r²SCAN gives Rh₃V (Pm3̄m) a unit cell volume (Z = 1) of 53.74 Å³.
PET-MAD-S 1.6+D3(BJ) (machine-learned potential) predicts that AlSiP (P3m1) has a unit cell volume (Z = 2) of 121.6 Å³.